Computed values

## monoclinic Sr₂ScZrO₆ (P2₁/c, monoclinic)
r²SCAN results
calculated energy gap for the semiconducting spin direction: 5.00 eV

## cubic double perovskite Sr₂CrReO₆
r²SCAN results
calculated energy gap for the semiconducting spin direction: 2.07 eV